Computed values

## monoclinic Cr6ScLu3O24 [C2, #5]
r²SCAN results
formation energy: -2.42 eV/atom